DFT results

Task: estimate the PBEsol, quasi-harmonic to first order result for spinel zinc gallate.
Answer: mean linear thermal expansion at 300 K by PBEsol 7.1 10⁻⁶/K, mean linear thermal expansion from 300 to 1000 K by PBEsol 8.6 10⁻⁶/K, mean Grüneisen parameter at 300 K by PBEsol 1.26 and thermal pressure coefficient at 300 K by PBEsol 3.85 MPa/K